## CoSiTa₄ in I422, tetragonal, (1 0 0) surface plane, 6.1 Å slab
PBEsol+DMFT results
coefficient of the T-linear term in the electronic heat capacity: 24.246 mJ/(mol K²)

## Bi₂Hf₆V in P6̄2m, hexagonal
r²SCAN results
E_hull: 55 meV/atom
cohesion energy: 5.42 eV/atom
electronic density of states at the Fermi level N(EF): 0.51 per eV per atom
unrenormalized Sommerfeld coefficient γ0: 10.89 mJ/(mol K²)
density: 12.88 g cm⁻³
SOC-corrected formation energy: -0.136 eV/atom

## AlWTiHf2N5 in Imm2
PBEsol+DMFT results
coefficient of the T-linear term in the electronic heat capacity: 8.56 mJ/(mol K²)

## Ca3Ag4Ge4 in Immm
r²SCAN results
E_hull: 37 meV/atom
cohesion energy: 3.43 eV/atom
electronic density of states at the Fermi level N(EF): 0.44 per eV per atom
unrenormalized Sommerfeld coefficient γ0: 11.4 mJ/(mol K²)
density: 6.07 g cm⁻³